First-principles data

We ran r2SCAN+rVV10 on GaAlTe2 (P-6m2) (at 600 K) and found that its median phonon group velocity (heat-carrying modes, minimum-κ direction) is 1.5 km/s and its κ-weighted median phonon lifetime for transport along the least conductive direction is 48 ps.